Calculated properties

Zr2Zn3 (space group P4/mbm, #127) by r²SCAN => Im ε_inter at ħω = 3 eV 11, Im ε_inter at ħω = 5 eV 8.8
PdSe (space group R3m) by r²SCAN => Im ε_inter at ħω = 3 eV 7.6, Im ε_inter at ħω = 5 eV 5.0
Pr2CBr (space group P63/mmc) by r²SCAN => Im ε_inter at ħω = 0.5 eV 0.00, Im ε_inter at ħω = 0.75 eV 0.17, Im ε_inter at ħω = 1 eV 1.8, Im ε_inter at ħω = 1.25 eV 3.8, Im ε_inter at ħω = 1.5 eV 3.8, Im ε_inter at ħω = 2 eV 5.2
Li3Au (space group Fm-3m, #225) by r²SCAN => Im ε_inter at ħω = 3 eV 0.88, Im ε_inter at ħω = 5 eV 3.7